DFT results

Compound, Space group, Functional, Result
K4SeS5, Cm, PET-MAD-S 1.6 (machine-learned potential), unit cell volume 553.9 Å³; number of formula units Z 2
ScSrSi4, No. 119, PBEsol, conventional cell volume (Z = 2) 236.0 Å³
InLuOSe2, No. 129, PBEsol, unit cell volume (10 atoms) 202.2 Å³
Pb4BaSe5, No. 87, r²SCAN+rVV10, volume of the conventional unit cell 607.6 Å³; number of formula units Z 2
Sn3Ni12Mn, No. 123, r2SCAN, volume of the conventional unit cell 195.7 Å³; number of atoms in the cell 16; volume per atom 12.23 Å³
TiAg4Te4, No. 121, PBEsol, volume of the unit cell 500.8 Å³; number of atoms in the cell 18
Sn2NbS2Se4, No. 156, rev-vdW-DF2, cell volume V (Z = 1) 206.7 Å³; volume per atom 22.97 Å³
MoNi, P4/mmm, PBEsol, volume of the conventional unit cell (Z = 1) 25.46 Å³
Mn2V4O13, C2/m, r²SCAN+U, volume of the unit cell (Z = 2) 467.4 Å³
TaAg2KSe4, No. 40, r²SCAN+rVV10, cell volume V (Z = 4) 932.5 Å³
HgCdS2, No. 156, PBE, volume of the unit cell 106.0 Å³; number of formula units Z 1
Al2ZnW, No. 119, SevenNet-0 (machine-learned potential), unit cell volume 117.9 Å³; number of formula units Z 2; volume per atom 14.74 Å³
SnSr3S, No. 167, r2SCAN, volume of the unit cell (hexagonal axes) 1065 Å³; number of atoms in the cell 30; volume per atom 35.51 Å³
Heusler AlNi2Ta, -, BEEF-vdW, volume of the unit cell (Z = 4) 215.7 Å³; volume per atom 13.48 Å³
NiTa3, No. 221, PBEsol, cell volume V (4 atoms) 64.04 Å³
Bi2SmCa, No. 166, PBEsol, unit-cell volume (hexagonal axes) 389.4 Å³; number of atoms in the cell 12
AlB7Sb8, P-6m2, PBE+D3(BJ), conventional cell volume 325.3 Å³; number of formula units Z 1
Ba2B6O9(OH)4, P21, vdW-DF2, volume of the conventional unit cell 526.5 Å³; number of formula units Z 2
Pt5P2, C2/c, PBEsol, unit-cell volume 425.0 Å³; number of atoms in the cell 28; volume per atom 15.18 Å³
CaMnO2, Fd-3m, r²SCAN+rVV10, cell volume 771.2 Å³; number of atoms in the cell 64; volume per atom 12.05 Å³
Au7As, No. 225, r2SCAN, volume of the unit cell 568.0 Å³; number of formula units Z 4
CdZnIrSr, No. 8, HSE06, unit cell volume 198.1 Å³; number of atoms in the cell 8
C7H9NO6S, P-1, r²SCAN+D3(BJ), volume of the conventional unit cell (48 atoms) 443.5 Å³
NiRu2Hf3, No. 123, r2SCAN, unit cell volume (Z = 1) 99.12 Å³
Ba2Sb2O5, P21/c, PBEsol, unit cell volume 312.5 Å³; number of atoms in the cell 18
Ta2ZrCN2, Pm, PBE, conventional cell volume 74.51 Å³; number of atoms in the cell 6
SnGa2O4, Ama2, PBEsol, unit cell volume 414.3 Å³; number of atoms in the cell 28
Zn6Cu6Mg, No. 191, PBEsol, unit-cell volume (13 atoms) 174.1 Å³; volume per atom 13.39 Å³
AlGaCO, No. 156, PBE+D3(BJ), volume of the conventional unit cell (Z = 1) 47.95 Å³; volume per atom 11.99 Å³
Np3LiRb4O12, No. 139, r²SCAN+U, cell volume V (40 atoms) 639.6 Å³
Sb2B4O12C2, No. 1, r²SCAN+rVV10, unit cell volume 249.2 Å³; number of formula units Z 1
Eu2MoO8As, No. 82, r2SCAN, unit-cell volume 315.4 Å³; number of formula units Z 2